Calculated properties

[r2SCAN] orthorhombic YSc2Cu2 [Cmcm, #63]: formation enthalpy = -0.16 eV per atom
[r2SCAN+rVV10] rhombohedral Na2BaPbBr6 [R3, #146]: valence-band separation Ev1 − Ev2 = 0.46 eV
[r2SCAN+rVV10 with HSE06 band edges] Si2CN4(100) (Aea2) grown on CuI(110) (F-43m): valence band offset ΔEv (positive if lower in CuI) = -2.24 eV, conduction band offset ΔEc (positive if lower in CuI) = 0.970 eV
[r2SCAN] V2NiPt5 [Pbam]: net magnetic moment μ = 0.29 μ_B/atom
[MN15] Ba2InGaBi2 [Pm]: theoretical energy band gap = 1.53 eV
[r2SCAN+U] monoclinic CuCdO2 [P21/c, #14]: V/N = 11.5 Å³ per atom
[HSEsol] cotunnite-type MnF2 (010) surface, 10.5 Å slab (remark: not the ground state): maximum atom-resolved spin moment = 4.443 μ_B
[phonons alone in r2SCAN, at 300 K] LiLa2Ni4Ge3 [P-4m2]: r2SCAN electron mean free path at 300 K = 2.5 nm
[r2SCAN] monoclinic Sr2Cu2TeO6Br2 [P21/c, #14]: vibrational free energy F_vib at T = 50 K = 53 meV/atom, vibrational free energy F_vib at T = 100 K = 50 meV/atom, vibrational free energy F_vib at T = 200 K = 35 meV/atom, vibrational free energy F_vib at T = 298 K = 12 meV/atom, vibrational free energy F_vib at T = 600 K = -98 meV/atom, vibrational free energy F_vib at T = 1000 K = -299 meV/atom
[r2SCAN] PdAu14As [Amm2]: Bader partial charge averaged over Pd sites = 0.06 e, Bader partial charge averaged over Au sites = -0.02 e, Bader partial charge averaged over As sites = 0.22 e
[r2SCAN] cubic Hf6PdSn [Pm-3, #200]: net magnetic moment μ = 0.04 μ_B/atom
[r2SCAN+rVV10] monoclinic NaBr·2H2O [P21/c, #14]: electron effective mass m* = 0.43 m0
[r2SCAN] tetragonal AgHI2 [I4/mcm, #140]: theoretical energy band gap = 1.54 eV
[r2SCAN with spin–orbit coupling] AgScHfS4 [Imma] (remark: The undoped crystal's own electrons and holes change the coefficient by 10 μV/K or more up to 10¹⁸ per cm³ at 900 K, and the second set's often at heavier doping and lower temperature too. Those values hang on the gap, and on giving electrons and holes the same relaxation time. r2SCAN usually makes a gap too narrow. HSE06 gives these bands a gap of 1.55 eV): undoped electrical conductivity over relaxation time at 600 K = 0.00034 ×10¹⁸ per Ω m s, undoped electrical conductivity over relaxation time at 900 K = 0.017 ×10¹⁸ per Ω m s
[B3PW91] RbH3Cu2S2O10 [C2/m], on the lattice of KH3Cu2S2O10: net magnetic moment μ = 0.11 μ_B/atom
[PBE0] orthorhombic NdFeO3 (remark: 4f moments left out): spin contribution to the Fe magnetic moment = 3.98 μ_B; vs observed: ordered moment 4.57 μB (for Fe, 43 K)
[r2SCAN] orthorhombic VIr (010) surface, top layer 2 V, then Ir: work function φ = 4.68 eV
[r2SCAN] trigonal Y2Zr4C3N3 [P3m1, #156]: formation enthalpy = -1.46 eV per atom
[r2SCAN] tetragonal Mn2FeNi [P4mm, #99]: Mn-3d N(EF) per eV per Mn atom = 0.24, Fe-3d N(EF) per eV per Fe atom = 0.46, Ni-3d N(EF) per eV per Ni atom = 0.26
[r2SCAN] rhombohedral Sr4Ti3Nb2O15 [R-3m, #166]: valence-band separation Ev1 − Ev2 = 0.00 eV
[r2SCAN] monoclinic Ti4Ta2C3As3 [C2/c, #15]: DOS(EF) (with SOC) = 0.35 per eV per atom
[HSE06+D3] CdHgAsBr [Pmma], sheet, 2 layers: energy of cleavage = 0.27 J m⁻²
[r2SCAN] tetragonal InAl2P3 [I-4m2, #119], pressurized to 6 GPa: lowest optical phonon frequency at Γ (imaginary shown as negative) = 84.20 cm⁻¹, orientation-averaged phonon thermal conductivity at 300 K = 34.33 W/(m K), κL (⊥ c, 300 K) = 40.50 W/(m K), directionally averaged lattice thermal conductivity at 300 K without isotope scattering = 34.41 W/(m K)
[r2SCAN] tetragonal ScPdAu [I4mm, #107]: bulk resistivity times mean free path along the axis where the product is largest = 14.0 ×10⁻¹⁶ Ω m²
[r2SCAN] monoclinic AgRh(SO4)2 [C2/m, #12]: elastic shear modulus = 27.7 GPa, Young's modulus = 71.6 GPa, Poisson ratio = 0.29, ρ_calc = 4.48 g/cm³, bulk modulus B = 45.9 GPa, universal elastic anisotropy (AU) = 1.9
[r2SCAN+rVV10] monoclinic Sr3Ag2Br8 [C2/m, #12]: energy above the ground-state hull = 65 meV/atom, cohesive energy = 3.60 eV per atom, ρ_calc = 4.29 g/cm³
[r2SCAN] orthorhombic PbAl2S4 [Cccm, #66], 300 K: lattice thermal conductivity κL of an individual 100 nm crystallite along the a axis = 2.6 W/(m K), b-axis κph within one 100 nm crystallite = 0.49 W/(m K), lattice thermal conductivity κL of an individual 100 nm crystallite along the c axis = 0.47 W/(m K)
[HSE06+D3] rhombohedral CaMgP2Se6 [R3, #146], 2D sheet, thickness of 3 layers: theoretical energy band gap = 3.16 eV
[r2SCAN+rVV10] AlF3(10-14) (R-3c) on Pt(110) (Fm-3m) (remark: an idealized interface; this method failed its lab check): inverse interfacial capacitance density at fixed ionic positions = 0.7 m²/F, frozen-ion interfacial contribution to the equivalent oxide thickness = 0.2 Å
[PET-OMat-S (machine-learned potential)] Co2NiSn2 [R3m]: C44 = 28.21 GPa, VRH Poisson's ratio = 0.414, speed of sound (longitudinal, polycrystalline) = 4.110 km s⁻¹, S-wave velocity of the polycrystalline material = 1.575 km s⁻¹, elastic Debye temperature θD = 216.4 K
[HSE06] monoclinic RbBiCuCl6 [C2, #5]: theoretical min. direct gap = 2.54 eV, theoretical Eg (with SOC) = 2.44 eV
[r2SCAN+rVV10] Cd4OS3 [Pmn21]: formation enthalpy = -0.87 eV per atom